DFT results

K3V5O14 (potassium pentavanadate) in P-1 by r2SCAN+rVV10 -> D_calc 3.05 g/cm3, formation energy ΔEcp relative to the most competing phases 37 meV atom⁻¹, cohesive energy 5.59 eV atom⁻¹
MgHfN2 in I4_1/amd by r²SCAN -> D_calc 8.59 g/cm3, formation energy ΔEcp relative to the most competing phases -158 meV atom⁻¹, cohesive energy 6.09 eV atom⁻¹
calcite CaCO3 in R-3c by r2SCAN+rVV10 -> D_calc 2.75 g/cm3, formation energy ΔEcp relative to the most competing phases 9 meV atom⁻¹, cohesive energy 6.17 eV atom⁻¹ [observed: density = 2.72 g/cm³ (calcite, from specific gravity), cohesive energy = 2849.3 kJ/mol (298.15 K, enthalpy of atomisation at 298 K)]
TeCl in C2/m by rev-vdW-DF2 -> D_calc 4.60 g/cm3, formation energy ΔEcp relative to the most competing phases 13 meV atom⁻¹
ordered SrMo1.5W0.5S6 in C2 by r²SCAN -> D_calc 4.010 g/cm3, average nearest-neighbour interatomic distance 2.393 Å, length of lattice vector a 14.00 Å, unit-cell parameter b 10.76 Å, c lattice constant 5.934 Å, cell angle beta (conventional cell) 107.1 degrees
PtAgC in P-3 by r²SCAN -> D_calc 13.62 g/cm3, formation energy ΔEcp relative to the most competing phases 204 meV atom⁻¹, cohesive energy 5.24 eV atom⁻¹, total density of states (TDOS) at EF 0.29 per eV per atom
CoV3O8 in P1 by r2SCAN+U -> D_calc 2.15 g/cm3
La3Cu4Ge4 in Immm, no spin by r²SCAN -> D_calc 7.33 g/cm3, cohesive energy 4.53 eV atom⁻¹, total density of states (TDOS) at EF 0.273 per eV per atom
AsTe in Fm-3m by r²SCAN -> D_calc 6.55 g/cm3, formation energy ΔEcp relative to the most competing phases 152 meV atom⁻¹, cohesive energy 2.42 eV atom⁻¹, total density of states (TDOS) at EF 0.48 per eV per atom
MgMoS4 in P2/c by r²SCAN -> D_calc 3.378 g/cm3, average nearest-neighbour interatomic distance 2.318 Å, length of lattice vector a 5.662 Å, unit-cell parameter b 7.219 Å, c lattice constant 5.977 Å, cell angle beta (conventional cell) 90.02 degrees
non-crystalline Ge0.7Zr0.3O2 by r2SCAN+rVV10 (remark: a learned potential made the glass) -> material density 4.40 g/cm3
K2NaInBi2 in Ibam by r2SCAN+rVV10 -> D_calc 4.94 g/cm3, formation energy ΔEcp relative to the most competing phases -37 meV atom⁻¹, cohesive energy 2.30 eV atom⁻¹
orthorhombic LaScO3 in Pnma by r²SCAN -> D_calc 5.78 g/cm3, formation energy ΔEcp relative to the most competing phases -62 meV atom⁻¹, cohesive energy 7.12 eV atom⁻¹ [observed: density = 5.786 g/cm³ (perovskite, from unit-cell volume)]
Lu3InC in Pm-3m by r²SCAN -> D_calc 10.07 g/cm3, formation energy ΔEcp relative to the most competing phases -196 meV atom⁻¹, cohesive energy 5.31 eV atom⁻¹, total density of states (TDOS) at EF 0.07 per eV per atom
Pt3Cu4 in R3m by PBEsol -> D_calc 15.11 g/cm3, average nearest-neighbour interatomic distance 2.571 Å, length of lattice vector a 2.677 Å, c lattice constant 44.59 Å, average distance from the Pt site to its 12 nearest neighbors 2.695 Å
amorphous Zr50N31Al19 by r²SCAN (remark: a learned potential made the glass) -> material density 5.68 g/cm3
Ti4Mn3Pt in Pmmm by r²SCAN -> D_calc 8.27 g/cm3
Mn6GePo4 in P4/nmm by r2SCAN+rVV10 -> D_calc 6.98 g/cm3, formation energy ΔEcp relative to the most competing phases 25 meV atom⁻¹, cohesive energy 3.42 eV atom⁻¹
dirhodium trioxide(II) by r²SCAN -> D_calc 8.31 g/cm3, formation energy ΔEcp relative to the most competing phases -33 meV atom⁻¹, cohesive energy 4.77 eV atom⁻¹ [observed: density = 8.35 g/cm³ (high-pressure orthorhombic, X-ray density)]
Hf3Te5 in C2/c by r2SCAN+rVV10 -> D_calc 8.51 g/cm3, formation energy ΔEcp relative to the most competing phases 0 meV atom⁻¹, cohesive energy 5.02 eV atom⁻¹, total density of states (TDOS) at EF 0.45 per eV per atom
CoSn2O6 in P42/mnm by r2SCAN+U+rVV10 -> D_calc 6.68 g/cm3, formation energy ΔEcp relative to the most competing phases 116 meV atom⁻¹
Mg(SH)I in P6_3mc by r²SCAN -> D_calc 3.24 g/cm3, formation energy ΔEcp relative to the most competing phases 18 meV atom⁻¹, cohesive energy 3.00 eV atom⁻¹
Ag4HfTe4 in I-42m by r2SCAN+rVV10 -> D_calc 6.97 g/cm3, formation energy ΔEcp relative to the most competing phases 60 meV atom⁻¹, cohesive energy 3.59 eV atom⁻¹
Hf2O3(CO3) in P321 by r²SCAN -> D_calc 7.14 g/cm3, formation energy ΔEcp relative to the most competing phases 197 meV atom⁻¹, cohesive energy 6.95 eV atom⁻¹
NdNiRuGe2 in P4/nmm by r²SCAN -> D_calc 8.64 g/cm3, formation energy ΔEcp relative to the most competing phases 21 meV atom⁻¹, total density of states (TDOS) at EF 0.59 per eV per atom
BiCoSnO5 in C2/c by r2SCAN+U -> D_calc 7.26 g/cm3
Li3YAs2 in P-3m1 by r²SCAN -> D_calc 4.138 g/cm3, average nearest-neighbour interatomic distance 2.620 Å, length of lattice vector a 4.214 Å, c lattice constant 6.773 Å, average distance from the As site to its 10 nearest neighbors 2.804 Å
Li2CaMgAl2N4 in Pc by r²SCAN -> D_calc 2.93 g/cm3, formation energy ΔEcp relative to the most competing phases 42 meV atom⁻¹, cohesive energy 4.47 eV atom⁻¹
amorphous Al48Hf26Ba16Si10 oxide by r2SCAN+rVV10 (remark: a learned potential made the glass) -> material density 5.324 g/cm3, E 104.151 GPa, avg. CN of cations 5.465, mean bond distance 2.139 Å, formation energy per atom (E_form) -3.358 eV atom⁻¹
amorphous Ta75Ti14Hf11 oxide by r2SCAN+rVV10 (remark: a learned potential made the glass) -> material density 7.48 g/cm3
Ti2MoMn in P4/mmm by r²SCAN -> D_calc 6.53 g/cm3
Cs2TlBr3 in Immm by PBEsol -> D_calc 4.626 g/cm3, average nearest-neighbour interatomic distance 3.415 Å, length of lattice vector a 4.916 Å, unit-cell parameter b 6.995 Å, c lattice constant 14.82 Å, average distance from the Cs site to its 6 nearest neighbors 3.548 Å